crystal, space group, method, remark, result
La5 N10 V3, P4mm, r2SCAN, -, total spin moment 0.00 μB/formula unit
Y3Ni3Al3H, P-6, r2SCAN, -, total spin moment 0.00 μB/formula unit
molybdenum disulphide, F-43m, PBE, -, total magnetic moment 0.00 μB per formula unit
Br9 Cr2 Rb3, P63/mmc, r2SCAN+U+rVV10, -, magnetic moment 0.00 μB per formula unit
LuIrIn5, P4/mmm, PBE, -, magnetic moment 0.00 μB per formula unit
Mo8 O48 Rb8 Sb6 Te1 W1, C2, HSEsol, -, total spin moment 2.00 μB/formula unit
B1 Mn1 Ta1, Pnma, r2SCAN, -, magnetic moment 0.00 μB/formula unit
Ga1 Si1 Tc1, I4mm, r2SCAN, -, net magnetic moment 0.00 μB per formula unit
EuFeO3, Pnma, r2SCAN+SOC, not the ground state, magnetic moment per formula unit 10.37 μB
Mn2 Ni2 Zn1, Imm2, r2SCAN, -, magnetic moment per formula unit 9.16 μB
Mn7 Ru3, P21, r2SCAN, -, net moment 2.85 μB/formula unit
Mo8 O48 Os1 Sc15, Fmm2, r2SCANh, the magnetic order is undecided, total spin moment 1.00 μB per formula unit